Computed values

hexagonal lanthanum sesquioxide, pair made of substitutional Si on the La site and substitutional Zr on the La site (Si_La–Zr_La)
functional: HSE06
remark: the host may rearrange around Si_La–Zr_La(+3)
Eb (energy released on pairing) for Fermi level at the host's own trapped hole's level: 0.47 eV

monoclinic hafnium(IV) oxide, pair made of substitutional F on the O site and an interstitial N atom (F_O–Nᵢ)
functional: HSE06
remark: F_O–N_i can rearrange into a lower defect; N_i can rearrange into a lower defect
Eb (energy released on pairing) for (F_O–Nᵢ)•••• from F_O• + Nᵢ•••: -0.37 eV
Eb (energy released on pairing) for (F_O–Nᵢ)••• from F_O• + Nᵢ••: -0.20 eV
Eb (energy released on pairing) for (F_O–Nᵢ)•• from F_O• + Nᵢ•: -0.07 eV
Eb (energy released on pairing) for (F_O–Nᵢ)× from F_O• + Nᵢ′: 0.58 eV

4H-SiC (space group P63mc), P on C's site next to interstitial F
functional: HSE06
Eb (energy released on pairing) for Fermi level in the middle of the gap: 0.69 eV
Eb (energy released on pairing) for Fermi level at the conduction band minimum: 0.69 eV
Eb (energy released on pairing) for neutral pair from neutral constituents: 3.83 eV

α-quartz silicon(IV) oxide (space group P3₂21, #154), pair made of substitutional Al on the Si site and an interstitial F atom (Al_Si–Fᵢ)
functional: HSE06
remark: Al_Si–F_i can rearrange into a lower defect; F_i(+1) can rearrange into a lower defect; F_i can rearrange into a lower defect
Eb (energy released on pairing) for Fermi level at the valence band maximum: 0.58 eV

diamond cubic elemental silicon (space group Fd-3m, #227), pair made of a substitutional Au impurity and a substitutional Ge impurity (Au_Si–Ge_Si)
functional: HSE06
Eb (energy released on pairing) for (Au_Si–Ge_Si)• from Au_Si• + Ge_Si×: 0.04 eV
Eb (energy released on pairing) for (Au_Si–Ge_Si)× from Au_Si× + Ge_Si×: -0.02 eV
Eb (energy released on pairing) for (Au_Si–Ge_Si)′ from Au_Si′ + Ge_Si×: -0.06 eV

w-aluminium nitride, pair made of substitutional C on the N site and substitutional Ge on the Al site (C_N–Ge_Al)
functional: HSE06
Eb (energy released on pairing) for Fermi level in the middle of the gap: 1.44 eV
Eb (energy released on pairing) for Fermi level at the conduction band minimum: 0.16 eV
Eb (energy released on pairing) for neutral pair from neutral constituents: 5.00 eV

cuprite (red copper oxide), pair made of substitutional Cl on the O site and substitutional Cl on the O site (Cl_O–Cl_O)
functional: HSE06
remark: the host may rearrange around Cl_O(-1)
Eb (energy released on pairing) for (Cl_O–Cl_O)× from Cl_O′ + Cl_O•: 1.31 eV
Eb (energy released on pairing) for (Cl_O–Cl_O)′ from Cl_O′ + Cl_O×: 1.43 eV
Eb (energy released on pairing) for (Cl_O–Cl_O)′′ from Cl_O′ + Cl_O′: 0.75 eV

indium gallium zinc oxide (InGaZnO₄) (space group P2/m, #10), pair made of substitutional Al on the Zn site and an O vacancy defect (Al_Zn–Vac_O), modeled as an ordered alloy
functional: HSE06
Eb (energy released on pairing) for (Al_Zn–Vac_O)••• from Al_Zn• + Vac_O••: -0.85 eV
Eb (energy released on pairing) for (Al_Zn–Vac_O)• from Al_Zn• + Vac_O×: -0.42 eV

β-Si3N4 (space group P63/m), Ge on Si's site next to a vacancy of N
functional: HSE06
Eb (energy released on pairing) for Fermi level at the valence band maximum: 0.24 eV
Eb (energy released on pairing) for Fermi level in the middle of the gap: 1.17 eV
Eb (energy released on pairing) for Fermi level at the conduction band minimum: 0.09 eV
Eb (energy released on pairing) for neutral pair from neutral constituents: 1.17 eV

hafnium zirconate (HfZrO₄) (space group Pc, #7), pair made of substitutional Ga on the Hf site and substitutional La on the Zr site (Ga_Hf–La_Zr), modeled as an ordered alloy
functional: r2SCAN
Eb (energy released on pairing) for (Ga_Hf–La_Zr)′′ from Ga_Hf′ + La_Zr′: 0.04 eV

baddeleyite (zirconium(IV) oxide), pair made of substitutional Al on the Zr site and substitutional N on the O site (Al_Zr–N_O)
functional: r2SCAN
Eb (energy released on pairing) for (Al_Zr–N_O)••• from Al_Zr′ + N_O••••: 2.78 eV
Eb (energy released on pairing) for (Al_Zr–N_O)′′ from Al_Zr′ + N_O′: -0.31 eV

zinc-blende indium monophosphide (space group F-43m, #216), pair made of a P-on-In antisite defect and substitutional Se on the P site (P_In–Se_P)
functional: r2SCAN
Eb (energy released on pairing) for (P_In–Se_P)•• from P_In• + Se_P•: -0.06 eV
Eb (energy released on pairing) for (P_In–Se_P)• from P_In× + Se_P•: 0.73 eV

zinc-blende gallium monoarsenide (space group F-43m, #216), pair made of substitutional Be on the Ga site and substitutional Sn on the Ga site (Be_Ga–Sn_Ga)
functional: HSE06
Eb (energy released on pairing) for (Be_Ga–Sn_Ga)× from Be_Ga′ + Sn_Ga•: 0.31 eV

cubic BAs (space group F-43m), As on B's site next to As on B's site
functional: r2SCAN
Eb (energy released on pairing) for (As_B–As_B)••• from As_B• + As_B••: -0.74 eV
Eb (energy released on pairing) for (As_B–As_B)•• from As_B• + As_B•: -0.31 eV
Eb (energy released on pairing) for (As_B–As_B)• from As_B× + As_B•: 0.21 eV
Eb (energy released on pairing) for (As_B–As_B)× from As_B× + As_B×: 0.44 eV

2H-tungsten(IV) selenide, pair made of substitutional N on the Se site and a W vacancy defect (N_Se–Vac_W)
functional: HSE06
remark: N_Se–v_W(0) is lower with its parts further apart
Eb (energy released on pairing) for (N_Se–Vac_W)× from N_Se× + Vac_W×: -0.12 eV

cubic diamond (carbon), pair made of a substitutional S impurity and a C self-interstitial (S_C–Cᵢ)
functional: r2SCAN
Eb (energy released on pairing) for (S_C–Cᵢ)•• from S_C•• + Cᵢ×: 0.96 eV
Eb (energy released on pairing) for (S_C–Cᵢ)• from S_C• + Cᵢ×: 2.90 eV

alpha-Al2O3 (space group R-3c), Cl on O's site next to Ge on Al's site
functional: HSE06
Eb (energy released on pairing) for (Cl_O–Ge_Al)•• from Cl_O• + Ge_Al•: -0.59 eV
Eb (energy released on pairing) for (Cl_O–Ge_Al)× from Cl_O• + Ge_Al′: 1.19 eV
Eb (energy released on pairing) for (Cl_O–Ge_Al)′ from Cl_O• + Ge_Al′′: 1.99 eV

β-gallium sesquioxide, pair made of substitutional Ge on the Ga site and substitutional Mg on the Ga site (Ge_Ga–Mg_Ga)
functional: r2SCAN
Eb (energy released on pairing) for (Ge_Ga–Mg_Ga)• from Ge_Ga• + Mg_Ga×: 0.17 eV
Eb (energy released on pairing) for (Ge_Ga–Mg_Ga)× from Ge_Ga• + Mg_Ga′: 0.48 eV

B4 zinc monoxide, pair made of substitutional Sn on the Zn site and an O vacancy defect (Sn_Zn–Vac_O)
functional: HSE06
remark: Sn_Zn–v_O(+4) may not be converged
Eb (energy released on pairing) for (Sn_Zn–Vac_O)•••• from Sn_Zn•• + Vac_O••: -2.12 eV

cubic scandium sesquioxide (space group Ia-3, #206), pair made of substitutional N on the O site and substitutional Zr on the Sc site (N_O–Zr_Sc)
functional: r2SCAN
Eb (energy released on pairing) for (N_O–Zr_Sc)••• from N_O•• + Zr_Sc•: -0.65 eV
Eb (energy released on pairing) for (N_O–Zr_Sc)•• from N_O• + Zr_Sc•: -0.21 eV
Eb (energy released on pairing) for (N_O–Zr_Sc)• from N_O× + Zr_Sc•: 0.09 eV
Eb (energy released on pairing) for (N_O–Zr_Sc)× from N_O′ + Zr_Sc•: 0.60 eV
Eb (energy released on pairing) for (N_O–Zr_Sc)′′ from N_O′ + Zr_Sc′: 0.09 eV

bixbyite diindium trioxide (space group Ia-3, #206), pair made of substitutional Zn on the In site and substitutional Zn on the In site (Zn_In–Zn_In)
functional: HSE06
remark: the host may rearrange around Zn_In–Zn_In(+2); the host may rearrange around Zn_In(+1)
Eb (energy released on pairing) for (Zn_In–Zn_In)•• from Zn_In• + Zn_In•: 1.02 eV

zinc-blende ZnSe, pair made of substitutional Al on the Zn site and substitutional N on the Se site (Al_Zn–N_Se)
functional: r2SCAN
Eb (energy released on pairing) for (Al_Zn–N_Se)× from Al_Zn• + N_Se′: 0.98 eV

wurtzite beryllium monoxide, pair made of substitutional B on the Be site and an interstitial H atom (B_Be–Hᵢ)
functional: HSE06
remark: B_Be–H_i(-4) may not be converged
Eb (energy released on pairing) for (B_Be–Hᵢ)′′′′ from B_Be′′′ + Hᵢ′: 0.69 eV

rhombohedral perovskite lanthanum aluminium oxide, pair made of substitutional Hf on the Al site and a La vacancy defect (Hf_Al–Vac_La)
functional: HSE06
remark: the host may rearrange around Hf_Al–v_La(0)
Eb (energy released on pairing) for neutral pair from neutral constituents: 5.48 eV

wurtzite gallium mononitride (space group P6₃mc, #186), pair made of substitutional C on the N site and an interstitial H atom (C_N–Hᵢ)
functional: HSE06
remark: the host may rearrange around C_N(+3)
Eb (energy released on pairing) for Fermi level at the valence band maximum: 0.15 eV

Si2N2O (space group Cmc21), vacancy of Si next to interstitial H
functional: HSE06
remark: v_Si–H_i(-3) may not be converged; the host may rearrange around v_Si(-2); v_Si can rearrange into a lower defect
Eb (energy released on pairing) for (Vac_Si–Hᵢ)′′′ from Vac_Si′′ + Hᵢ′: 4.66 eV

rutile GeO2 (space group P42/mnm), vacancy of Ge next to interstitial H
functional: HSE06
remark: v_Ge–H_i can rearrange into a lower defect; v_Ge can rearrange into a lower defect
Eb (energy released on pairing) for Fermi level in the middle of the gap: 3.30 eV